{"compound": "tetragonal LaCuGa3", "space_group": "No. 119", "method": "r²SCAN", "electrons per atom (filled shells, La 5d)": 2.2, "band centre from the Fermi level (filled shells, La 5d) [eV]": -2.36, "electrons per atom (filled shells, La 4f)": 0.2, "band centre from the Fermi level (filled shells, La 4f) [eV]": -1.72, "electrons per atom (filled shells, Cu 3d)": 9.7, "band centre from the Fermi level (filled shells, Cu 3d) [eV]": -3.14}
{"compound": "tetragonal ZrTaN", "space_group": "No. 129", "method": "r²SCAN", "electrons per atom (filled shells, Zr 4d)": 2.6, "band centre from the Fermi level (filled shells, Zr 4d) [eV]": -3.45, "electrons per atom (filled shells, Ta 5d)": 3.9, "band centre from the Fermi level (filled shells, Ta 5d) [eV]": -2.07, "electrons per atom (filled shells, N 2p)": 4.1, "band centre from the Fermi level (filled shells, N 2p) [eV]": -5.35}
{"compound": "monoclinic C7H6BNO2", "space_group": "No. 14", "method": "r²SCAN+rVV10", "electrons per atom (filled shells, C 2p)": 2.8, "band centre from the valence band top (filled shells, C 2p) [eV]": -4.22, "electrons per atom (filled shells, H 1s)": 0.6, "band centre from the valence band top (filled shells, H 1s) [eV]": -5.69, "electrons per atom (filled shells, B 2p)": 1.3, "band centre from the valence band top (filled shells, B 2p) [eV]": -4.69}
{"compound": "Ba3SrPt8", "space_group": "R3m", "method": "r²SCAN", "electrons per atom (filled shells, Ba 5p)": 5.9, "band centre from the Fermi level (filled shells, Ba 5p) [eV]": -13.60, "electrons per atom (filled shells, Pt 5d)": 9.2, "band centre from the Fermi level (filled shells, Pt 5d) [eV]": -3.09}
{"compound": "Rh2S3", "space_group": "R-3", "method": "r²SCAN", "electrons per atom (filled shells, Rh 4d)": 7.8, "band centre from the valence band top (filled shells, Rh 4d) [eV]": -2.74, "electrons per atom (filled shells, S 3p)": 4.4, "band centre from the valence band top (filled shells, S 3p) [eV]": -3.88}
{"compound": "C14H16N10O8S2", "space_group": "P-1", "method": "r²SCAN+rVV10", "electrons per atom (filled shells, N 2p)": 2.9, "band centre from the valence band top (filled shells, N 2p) [eV]": -4.72, "electrons per atom (filled shells, S 3p)": 2.7, "band centre from the valence band top (filled shells, S 3p) [eV]": -4.06}
{"compound": "monoclinic Zr2V3Ge4", "space_group": "No. 14", "method": "r²SCAN", "electrons per atom (filled shells, Ge 4p)": 3.0, "band centre from the Fermi level (filled shells, Ge 4p) [eV]": -3.75}
{"compound": "KZn13", "space_group": "Fm-3c", "method": "r²SCAN", "electrons per atom (filled shells, K 3p)": 6.0, "band centre from the Fermi level (filled shells, K 3p) [eV]": -14.39, "electrons per atom (filled shells, Zn 3d)": 10, "band centre from the Fermi level (filled shells, Zn 3d) [eV]": -7.74}
{"compound": "trigonal RbCuGa2Br8", "space_group": "No. 147", "method": "r²SCAN+rVV10", "electrons per atom (filled shells, Rb 4p)": 6.0, "band centre from the valence band top (filled shells, Rb 4p) [eV]": -10.90, "electrons per atom (filled shells, Cu 3d)": 9.9, "band centre from the valence band top (filled shells, Cu 3d) [eV]": -0.58, "electrons per atom (filled shells, Ga 4s)": 1.0, "band centre from the valence band top (filled shells, Ga 4s) [eV]": -8.66}
{"compound": "Tl2BaCeF8", "space_group": "Pmmm", "method": "r²SCAN", "electrons per atom (filled shells, Ce 5d)": 1.1, "band centre from the valence band top (filled shells, Ce 5d) [eV]": -4.10, "electrons per atom (filled shells, Ce 4f)": 0.8, "band centre from the valence band top (filled shells, Ce 4f) [eV]": -2.77, "electrons per atom (filled shells, F 2p)": 5.6, "band centre from the valence band top (filled shells, F 2p) [eV]": -2.81}
{"compound": "monoclinic Na2Co(AsO4)(CO3)", "space_group": "No. 11", "method": "r²SCAN+U", "electrons per atom (filled shells, As 4p)": 1.2, "band centre from the valence band top (filled shells, As 4p) [eV]": -4.73, "electrons per atom (filled shells, O 2p)": 4.9, "band centre from the valence band top (filled shells, O 2p) [eV]": -2.78}
{"compound": "NaSn2VBr8", "space_group": "P2/m", "method": "r²SCAN+U+rVV10", "electrons per atom (filled shells, Sn 5s)": 1.9, "band centre from the valence band top (filled shells, Sn 5s) [eV]": -5.16, "electrons per atom (filled shells, Sn 5p)": 1.5, "electrons per atom (filled shells, V 3d)": 3.4, "band centre from the valence band top (filled shells, V 3d) [eV]": -2.16, "electrons per atom (filled shells, Br 4p)": 5.4}